First-principles data

## marcasite-type RuAs2 (Pnnm)
r²SCAN, harmonic results
r2SCAN ratio of the top to the bottom of the first phonon gap (1 if gapless): 1
zero-point energy (ZPE) calculated with r2SCAN: 38.9 meV per atom
vibrational contribution to the entropy at 298 K using the r²SCAN functional: 81.3 J/(mol K)

## Mo3Fe (Cmmm)
r²SCAN results
formation energy relative to the convex hull: 83 meV per atom
E_coh per atom: 5.31 eV per atom
Fermi-level density of states: 0.56 per eV per atom
γ_band: 5.24 mJ/(mol K²)
theoretical density: 9.67 g/cm³